| crystal | space group | theory | cell volume (14 atoms) [Å³] |
|---|---|---|---|
| GeSi2N4 | P21/m | PET-OMAD-S (machine-learned potential) | 155.2 |